Calculated properties

Q: What does r2SCAN give for AlBN₂ (P4̄m2) (temperature: 300, grain: 20)?
A: The phonon thermal conductivity κph in the direction where it is highest, from the Boltzmann equation with r2SCAN at 300 K is 100.57 W m⁻¹ K⁻¹, the r2SCAN-BTE orientationally averaged lattice thermal conductivity at 300 K in the isotopically pure limit is 94.22 W m⁻¹ K⁻¹, the 4-phonon to total scattering rate ratio for heat-carrying modes (phonon BTE, r2SCAN, 300 K) is 2.6 %, the Λ50 at 300 K (phonon BTE, r2SCAN) is 68.1 nm, the lattice thermal conductivity along the a axis at 300 K from the Boltzmann transport equation with r2SCAN is 100.57 W m⁻¹ K⁻¹ and the BTE-calculated b-direction phonon thermal conductivity κph at 300 K in r2SCAN is 100.57 W m⁻¹ K⁻¹.

Q: What does r2SCAN give for PtLa₂ (Pnma)?
A: The minimum unscreened plasma energy over polarizations is 2.33 eV, the energy of the lowest plasmon mode is 10.91 eV, the quasi-static Q_LSPR (−ε1/ε2) at 633 nm is 0.41, the solar-weighted absorptance of an optically thick sample is 41 % and the visible transmittance T_vis at a film thickness of 10 nm is 30 %.